Simulation summary

Formula	Symmetry	Theory	Result
Ba1 Ga4 Ir2 Rh1	R-3m, #166	r2SCAN	states at the Fermi level per eV per atom of its element (Ba 5d) 0.72; states at the Fermi level per eV per atom of its element (Rh 4d) 0.42; states at the Fermi level per eV per atom of its element (Ir 5d) 0.44; states at the Fermi level per eV per atom of its element (Ga 4s) 0.025; states at the Fermi level per eV per atom of its element (Ga 4p) 0.20
Al1 Ca1 Pd4 Zn2	R-3m, #166	r2SCAN	states at the Fermi level per eV per atom of its element (Ca 3d) 0.32; states at the Fermi level per eV per atom of its element (Pd 4d) 0.21; states at the Fermi level per eV per atom of its element (Zn 3d) 0.010; states at the Fermi level per eV per atom of its element (Al 3p) 0.53
Al2 C1 N1 Zr4	P-3m1, #164	r2SCAN	states at the Fermi level per eV per atom of its element (Zr 4d) 0.68; states at the Fermi level per eV per atom of its element (Al 3p) 0.18; states at the Fermi level per eV per atom of its element (C 2p) 0.046; states at the Fermi level per eV per atom of its element (N 2p) 0.034
SrRhAs2	Cmcm	r2SCAN	states at the Fermi level per eV per atom of its element (Sr 4d) 0.24; states at the Fermi level per eV per atom of its element (Rh 4d) 0.82; states at the Fermi level per eV per atom of its element (As 4s) 0.084; states at the Fermi level per eV per atom of its element (As 4p) 0.42
B2 C3 Th3	P2/m, #10	r2SCAN	states at the Fermi level per eV per atom of its element (Th 6d) 0.26; states at the Fermi level per eV per atom of its element (Th 5f) 0.15; states at the Fermi level per eV per atom of its element (B 2p) 0.18; states at the Fermi level per eV per atom of its element (C 2p) 0.22
Na5Ce3Te8	R-3m	r²SCAN+rVV10	states at the Fermi level per eV per atom of its element (Ce 5d) 0.003; states at the Fermi level per eV per atom of its element (Ce 4f) 3.71; states at the Fermi level per eV per atom of its element (Te 5s) 0.00; states at the Fermi level per eV per atom of its element (Te 5p) 0.005
NaTiVTe4	P1	r²SCAN+rVV10	states at the Fermi level per eV per atom of its element (Ti 3d) 0.48; states at the Fermi level per eV per atom of its element (V 3d) 0.90; states at the Fermi level per eV per atom of its element (Te 5s) 0.004; states at the Fermi level per eV per atom of its element (Te 5p) 0.21
Al3 Cu2 Ni1 Y1 Zr2	Amm2, #38	r2SCAN	states at the Fermi level per eV per atom of its element (Y 4d) 0.87; states at the Fermi level per eV per atom of its element (Zr 4d) 1.21; states at the Fermi level per eV per atom of its element (Ni 3d) 0.30; states at the Fermi level per eV per atom of its element (Cu 3d) 0.17; states at the Fermi level per eV per atom of its element (Al 3p) 0.35